Calculated properties

Compound & Space group & Method & Result \\
\hline
Ga1 La2 Ni1 & #11 & r²SCAN & energy above hull 14 meV/atom; cohesive energy 4.31 eV/atom; states at Fermi level 0.85 per eV per atom; unenhanced Sommerfeld coefficient 7.96 mJ/(mol K²); density 6.74 g/cm³ \\
In1 Ni2 Pr2 & #127 & r²SCAN & energy above hull 25 meV/atom; states at Fermi level 0.65 per eV per atom; unenhanced Sommerfeld coefficient 7.70 mJ/(mol K²); density 7.76 g/cm³ \\
In3 Sr2 Zn1 & #25 & r²SCAN & energy above hull 36 meV/atom; cohesive energy 2.54 eV/atom; states at Fermi level 0.38 per eV per atom; unenhanced Sommerfeld coefficient 5.34 mJ/(mol K²); density 5.57 g/cm³ \\
Pd3Au12In & P4/mmm & r²SCAN & energy above hull 43 meV/atom; cohesive energy 3.59 eV/atom; states at Fermi level 0.26 per eV per atom; unenhanced Sommerfeld coefficient 9.8 mJ/(mol K²); density 16.89 g/cm³; formation energy with spin-orbit coupling -0.104 eV/atom \\
In1 La1 Sr1 & #62 & r²SCAN & energy above hull 0.0 meV/atom; cohesive energy 3.21 eV/atom; states at Fermi level 0.10 per eV per atom; unenhanced Sommerfeld coefficient 0.66 mJ/(mol K²); density 5.40 g/cm³ \\
Ba2 Ga1 Ir2 Zn3 & #8 & r²SCAN & energy above hull 62 meV/atom; cohesive energy 3.60 eV/atom; states at Fermi level 0.58 per eV per atom; unenhanced Sommerfeld coefficient 10.96 mJ/(mol K²); density 8.35 g/cm³; formation energy with spin-orbit coupling -0.384 eV/atom \\
Au1 La5 Zn2 & #140 & r²SCAN & energy above hull 42 meV/atom; cohesive energy 3.62 eV/atom; states at Fermi level 1.07 per eV per atom; unenhanced Sommerfeld coefficient 20.24 mJ/(mol K²); density 7.18 g/cm³; formation energy with spin-orbit coupling -0.379 eV/atom \\
Bi2 Ni1 Sc6 & #189 & r²SCAN & energy above hull 9 meV/atom; cohesive energy 4.26 eV/atom; states at Fermi level 0.65 per eV per atom; unenhanced Sommerfeld coefficient 13.77 mJ/(mol K²); density 6.02 g/cm³; formation energy with spin-orbit coupling -0.528 eV/atom \\